tetragonal BiOI [P4/nmm] by an optimally tuned hybrid (PBE-based, with a spin-orbit correction) => min. direct gap minus Eg (optimally tuned hybrid DFT) 0.07 eV
rock-salt rubidium iodide [#225], at a pressure of 2 GPa by DFT (LDA) => mh* (harmonic average over directions) 0.764 mₑ, Hill shear modulus 7.26 GPa, E_Hill 19.81 GPa, elastic stiffness coefficient c11 63.10 GPa, elastic stiffness coefficient c12 5.06 GPa; vs experiment: RbI (Fm-3m) at ambient pressure: shear modulus = 5 GPa, Young's modulus = 13 GPa (polycrystal, 298 K); RbI (cubic, Fm-3m) at ambient pressure: C11 = 25.57 GPa (single crystal, 300 K); RbI (rock salt, Fm-3m) at ambient pressure: C12 = 3.75 GPa (single crystal)
Heusler LiPd2Ge [Fm-3m], -2% uniaxial strain along [001] by DFT-PBEsol => lowest optical phonon frequency at Γ (imaginary shown as negative) 122.9 cm-1
NaMnCrTe2 [#119] by DFT-HSE06 => theoretical minimum direct band gap 1.24 eV
Pt8Ge3Si5 [Pm] by DFT-PBEsol => average DOS within approximately ±0.4 eV of the Fermi level 0.273 states/eV per atom
PbGeS3, Va(Pb)^{×} in a sheet, 20 atoms per supercell by revPBE+D3(BJ) (remark: doubtful) => E_vac − E_CBM 5.3 eV
CdZnCl4 [#82] by DFT-r2SCAN => total magnetic moment per atom 0.0 μB/atom
InAl2BN4 [#111], +2% [001] uniaxial strain by PBE0@PBE => theoretical band gap Eg 4.0 eV
NbMnSi [P-62m], j: 0.66, double counting: fixed, kelvin: 600 by PBEsol+DMFT at 600 K with J = 0.66 eV and a fixed double counting, paramagnetic => DMFT gap in the paramagnetic phase 0.0 eV, ratio of the DMFT effective mass to the band mass 2.2, Sommerfeld parameter γ per f.u. in dynamical mean-field theory (DMFT) 20.6 mJ/(mol K²), largest screened local moment along one axis from paramagnetic DMFT 1.1 μ_B, maximum instantaneous local moment along a single axis (DMFT) 2.20 μ_B
Mg3NF3 [#221], +2.4% biaxial strain parallel to (111) by DFT-PBEsol => lowest optical phonon frequency at Γ (imaginary shown as negative) 182.7 cm-1, direction-averaged lattice contribution to the thermal conductivity at room temperature 12.93 W/mK, lattice thermal conductivity perpendicular to the c axis at room temperature 12.70 W/mK, κL,c(300 K) 13.37 W/mK, κl,avg (300 K, no isotope scattering) 13.14 W/mK
AlSb, doped with 10^19.3 cm⁻³ Be, grown at 500 °C with anion share 1 by VASP (PBEsol with hybrid band edges) => log10 of the hole concentration in cm⁻³ 19.30, supersaturation expressed as a chemical potential difference 0.271 eV
Lu2CCl2 [R-3m] by GW (G₀W₀@r2SCAN) => theoretical band gap Eg 1.9 eV